Simulation summary

## ordered RbKAgAs₀.₅P₀.₅ (No. 1), P1 chemical order, 67% hetero-pairs
HSE06 results
remark: doubtful: it includes the strain energy of another functional's geometry
relative energy E_rel (reference: Pm ordering): 0.110 meV atom⁻¹